With DFT (r2SCAN), we obtain for the (110) surface plane of cubic LiRhIn₂ (Fm3̄m) a WF of 4.16 eV.

Calculations on the (01-11) surface of Ti2Nb3Mo4 (P-3m1) with r2SCAN+rVV10 yield a WF of 3.59 eV.

Calculations on the (110) surface plane of tetragonal ErCu₄Al₈ (I4/mmm) (top layer half a plane of ErCu₂, then 2 Al) with DFT (r2SCAN) yield a WF of 3.66 eV.

Calculations on the (110) surface plane of orthorhombic GaO (Imm2) (8.6 Å slab) with r2SCAN+rVV10 yield a WF of 5.24 eV.

Calculations on the (110) surface plane of monoclinic YIrO₅ (C2/c) (top layer O, then O and Y) with DFT (r2SCAN) yield a WF of 6.60 eV.

Calculations on the (103) surface of Na2Ti2Sb2O (I4/mmm) (ending in half a plane of Ti over Na) with DFT (r2SCAN) yield a WF of 3.18 eV.

Calculations on the (112̄0) surface plane of rhombohedral Sc₄NiCu₂Ga (R3̄m) (6.8 Å slab) with r2SCAN+rVV10 yield a WF of 3.79 eV.

Calculations on the (110) surface plane of tetragonal Ti₂V₂Ni (I4/mmm) (ISPIN = 1) with DFT (r2SCAN) yield a WF of 4.34 eV.

With DFT (r2SCAN), we obtain for the (111) surface of Fe6Ga2B (Fm-3m) a WF of 4.68 eV.

With r2SCAN+rVV10, we obtain for the (110) surface plane of cubic Ba₃BiO (Pm3̄m) (top layer half a plane of Ba, then BaBiO) a WF of 2.56 eV.

With hybrid DFT (HSE06), we obtain for the (112̄0) surface plane of rhombohedral FeCo₃ (R3̄m) (3.7 Å slab) (remark: doubtful) a WF of 4.13 eV.

With optPBE-vdW, we obtain for a (10-10) film of Au5Ag (about 9 Å thick ({11-20} on the underlying hexagonal axes), with Ni for the outermost Au) a WF of 4.89 eV.